{"compound": "NH4NaLi2(SO4)2", "space_group": "C2, monoclinic", "method": "r2SCAN", "energy above the ground-state hull [meV/atom]": 0.0, "cohesive energy per atom [eV atom⁻¹]": 4.16, "ρ [g/cm3]": 2.18}
{"compound": "SrAu2(SO4)4", "space_group": "C2/c, monoclinic", "method": "r2SCAN", "energy above the ground-state hull [meV/atom]": 0.0, "cohesive energy per atom [eV atom⁻¹]": 4.23, "ρ [g/cm3]": 3.90, "formation energy with SOC [eV atom⁻¹]": -1.372}